Calculated properties

Within r2SCAN+rVV10, 1T-PtTe₂(0001)/orthorhombic red lead (110) (remark: this method failed a lab check: work of separation) is found to have a work of separation of 0.300 J/m².

Within r2SCAN, Ru₂GeSb (Pmc2₁, orthorhombic) is found to have an elastic constant (C11) of 249 GPa, an elastic constant (C12) of 91.7 GPa, an elastic constant (C13) of 123 GPa, an elastic constant (C22) of 263 GPa, an elastic constant (C23) of 130 GPa and an elastic constant (C33) of 277 GPa.